DFT results

Task: estimate the r²SCAN with HSE06 band edges result for substitutional F on the S site (F_{S}) in monoclinic CuNdS2 in P21/c (site 4e at 0.09 0.73 0.5, in the growth that favours it most).
Answer: formation energy at the VBM for charge state +1 0.38 eV and formation energy at the VBM for charge state 0 2.42 eV

Q: What does LAK give for rhombohedral ordered SrS0.5Te0.5 in R-3m?
A: The calculated smallest direct gap is 2.800 eV.

Task: estimate the r²SCAN result for trigonal CrPtYO6 in P-31c.
Answer: relative change in magnetic moment per unit volumetric strain, (dM/M)/(dV/V) 1.11

Task: estimate the r²SCAN result for the W 4f core level of NiWO4 in P2/c (reference: tungsten, in space group 229).
Answer: core-level binding energy referenced to the VBM 33.29 eV, core-level shift 1.89 eV, initial-state core-level shift 0.71 eV and final-state part of the XPS binding energy shift 1.19 eV